Simulation summary

* cubic BaS(100)/high-temperature hexagonal BaAl2O4(0001): r²SCAN+rVV10 with HSE06 band edges valence offset (film less substrate) 1.49 eV, conduction offset (film less substrate) -1.08 eV
* orthorhombic ZnGeN2(010)/orthorhombic BaCO3(101): r²SCAN+rVV10 with HSE06 band edges valence offset (film less substrate) 1.63 eV, conduction offset (film less substrate) -1.37 eV
* tetragonal Cu2CdGeSe4(001)/orthorhombic PdS2(001): r²SCAN+rVV10 with HSE06 band edges valence offset (film less substrate) 0.0405 eV, conduction offset (film less substrate) -0.0375 eV
* cubic BaO(100)/tetragonal CuGaSe2(101): r²SCAN+rVV10 with HSE06 band edges valence offset (film less substrate) -0.18 eV, conduction offset (film less substrate) 1.69 eV
* chalcopyrite-type CuPN2(101)/monoclinic SrBi2O4(100): r²SCAN+rVV10 with HSE06 band edges valence offset (film less substrate) 0.286 eV, conduction offset (film less substrate) 0.0414 eV
* cubic CsPbCl3(110)/cubic RbHgF3(110): r²SCAN+rVV10 with HSE06 band edges valence offset (film less substrate) 1.25 eV
* cubic CaTe(100)/h-YInO3(10-10): r²SCAN+rVV10 with HSE06 band edges valence offset (film less substrate) 3.17 eV, conduction offset (film less substrate) 1.62 eV
* cubic SrF2(111)/cubic PbS(100), fit 2: r²SCAN+rVV10 with HSE06 band edges valence offset (film less substrate) -5.16 eV, conduction offset (film less substrate) 3.47 eV
* orthorhombic InS(100)/rhombohedral RbTmO2(10-14), fit 2: r²SCAN+rVV10 with HSE06 band edges (remark: 4f levels left out) valence offset (film less substrate) -1.31 eV, conduction offset (film less substrate) -4.54 eV
* orthorhombic Sb2Se3(100)/orthorhombic CaZrO3(001): r²SCAN+rVV10 with HSE06 band edges valence offset (film less substrate) 1.94 eV, conduction offset (film less substrate) -2.36 eV
* tetragonal HgCdTe2(112) [zincblende (110)]/chalcopyrite-type ZnSnSb2(110), fit 4: HSE06 (remark: not checked against measurements) valence offset (film less substrate) -0.48 eV, conduction offset (film less substrate) -0.38 eV
* monoclinic ZnSiO3(100)/trigonal Mg4Ta2O9(0001): r²SCAN+rVV10 with HSE06 band edges valence offset (film less substrate) 0.27 eV, conduction offset (film less substrate) -0.07 eV
* TiO2(101) (I41/amd)/high-temperature BaGeO3(001): r²SCAN+rVV10 with HSE06 band edges valence offset (film less substrate) -0.0569 eV, conduction offset (film less substrate) -1.97 eV
* pyrochlore-type La2Zr2O7(110)/monoclinic InNbO4(110): r²SCAN+rVV10 with HSE06 band edges valence offset (film less substrate) 0.354 eV, conduction offset (film less substrate) 1.03 eV
* rhombohedral BaGeF6(10-10)/anti-Ruddlesden-Popper Na4OI2(001): r²SCAN+rVV10 with HSE06 band edges valence offset (film less substrate) -5.37 eV, conduction offset (film less substrate) -0.54 eV
* cubic ZnS(100)/cubic AgCl(100): r²SCAN+rVV10 with HSE06 band edges valence offset (film less substrate) 0.571 eV, conduction offset (film less substrate) 1.62 eV
* tetragonal AcOBr(001)/cubic CdSe(100): r²SCAN+rVV10 with HSE06 band edges valence offset (film less substrate) -1.45 eV, conduction offset (film less substrate) 2.34 eV
* cubic InSb(100)/B1 NaI(100): r²SCAN+rVV10 with HSE06 band edges valence offset (film less substrate) 2.61 eV, conduction offset (film less substrate) -1.77 eV
* P4/nmm BiOF(001) on I-42d CuInS2(110): r²SCAN+rVV10 with HSE06 band edges valence offset (film less substrate) -2.72 eV, conduction offset (film less substrate) 0.293 eV
* I-42d CuInS2(103) on I-42d CuAlS2(103): r²SCAN+rVV10 with HSE06 band edges (remark: not checked against measurements) valence offset (film less substrate) 0.36 eV, conduction offset (film less substrate) -1.59 eV
* P-3m1 La2O2Se(0001) on Pbcn MgTe2O5(010): r²SCAN+rVV10 with HSE06 band edges valence offset (film less substrate) 1.16 eV, conduction offset (film less substrate) 1.15 eV
* Fm-3m BaS(100) on P21/c La2SiO5(010): r²SCAN+rVV10 with HSE06 band edges valence offset (film less substrate) 1.61 eV, conduction offset (film less substrate) -1.57 eV
* tetragonal CdGeAs2(100)/chalcopyrite MgGeAs2(100), fit 2: r²SCAN+rVV10 (remark: not checked against measurements) valence offset (film less substrate) 0.36 eV, conduction offset (film less substrate) -0.73 eV
* I-42d CuGaTe2(110) on I-42d CuAlTe2(110): r²SCAN+rVV10 valence offset (film less substrate) 0.22 eV
* tetragonal AlInAs2(112) [zincblende (110)]/tetragonal ZnSnP2(110), fit 4: HSE06 (remark: not checked against measurements) valence offset (film less substrate) 0.24 eV, conduction offset (film less substrate) -0.07 eV
* tetragonal Ba3SiO5(110)/tetragonal InGaSb2(100) [zincblende (110)]: r²SCAN+rVV10 with HSE06 band edges valence offset (film less substrate) -2.59 eV, conduction offset (film less substrate) 2.24 eV
* tetragonal Na2HgO2(110)/cubic PbF2(110): r²SCAN+rVV10 with HSE06 band edges valence offset (film less substrate) 0.966 eV, conduction offset (film less substrate) -1.67 eV
* α-SeO2(100)/zircon-type HfSiO4(110): r²SCAN+rVV10 with HSE06 band edges valence offset (film less substrate) -0.05 eV, conduction offset (film less substrate) -2.33 eV
* P63mc BeO(0001)B on Fm-3m Li2O(111), fit 2: r²SCAN+rVV10 with HSE06 band edges valence offset (film less substrate) -2.24 eV, conduction offset (film less substrate) 0.687 eV
* SiO2(100) (P41212)/monoclinic Ba3As14(010): r²SCAN+rVV10 with HSE06 band edges valence offset (film less substrate) -3.58 eV, conduction offset (film less substrate) 2.21 eV
* sodalite-type Ca4Al6O13(100)/cubic InAs(100): r²SCAN+rVV10 with HSE06 band edges valence offset (film less substrate) -2.21 eV, conduction offset (film less substrate) 3.09 eV
* cubic AlAs(110)/tetragonal CuInSe2(110): r²SCAN+rVV10 with dielectric-dependent hybrid r²SCAN band edges valence offset (film less substrate) -0.40 eV